Calculated properties

- Al3 Nb1 Ti2 [Cmmm, no. 65]: r2SCAN energy above hull 2 meV/atom, cohesive energy 4.86 eV/atom, states at Fermi level 0.60 per eV per atom, unenhanced Sommerfeld coefficient 8.52 mJ/(mol K²), density 4.60 g/cm³
- Ga3 Hf3 Pd2 Pt1 [P-6, no. 174]: r2SCAN energy above hull 0.0 meV/atom, cohesive energy 5.47 eV/atom, states at Fermi level 0.36 per eV per atom, unenhanced Sommerfeld coefficient 7.74 mJ/(mol K²), density 12.44 g/cm³, formation energy with spin-orbit coupling -0.859 eV/atom
- Ag2 Ga3 [P-3m1, no. 164]: r2SCAN energy above hull 130 meV/atom, cohesive energy 2.73 eV/atom, states at Fermi level 0.33 per eV per atom, unenhanced Sommerfeld coefficient 3.95 mJ/(mol K²), density 7.53 g/cm³
- Ba1 Sn4 Zn1 [Cmcm, no. 63]: r2SCAN energy above hull 108 meV/atom, cohesive energy 3.02 eV/atom, states at Fermi level 0.39 per eV per atom, unenhanced Sommerfeld coefficient 5.52 mJ/(mol K²), density 6.30 g/cm³, formation energy with spin-orbit coupling -0.262 eV/atom
- Ga1 Rh1 Sn3 [C2/m, no. 12]: r2SCAN energy above hull 122 meV/atom, cohesive energy 3.79 eV/atom, states at Fermi level 0.34 per eV per atom, unenhanced Sommerfeld coefficient 4.00 mJ/(mol K²), density 7.91 g/cm³, formation energy with spin-orbit coupling -0.174 eV/atom
- Sr2AgIn4Al3 [P-4m2]: r2SCAN energy above hull 53 meV/atom, cohesive energy 3.01 eV/atom, states at Fermi level 0.28 per eV per atom, unenhanced Sommerfeld coefficient 6.6 mJ/(mol K²), density 5.43 g/cm³
- Ga1 Ni9 Sn2 [P4/mmm, no. 123]: r2SCAN energy above hull 9 meV/atom, cohesive energy 4.44 eV/atom, states at Fermi level 0.50 per eV per atom, unenhanced Sommerfeld coefficient 14.2 mJ/(mol K²), density 9.58 g/cm³, formation energy with spin-orbit coupling -0.173 eV/atom
- IrIn2 [I4/mcm]: r2SCAN energy above hull 45 meV/atom, cohesive energy 4.21 eV/atom, states at Fermi level 0.46 per eV per atom, unenhanced Sommerfeld coefficient 3.24 mJ/(mol K²), density 11.59 g/cm³, formation energy with spin-orbit coupling -0.221 eV/atom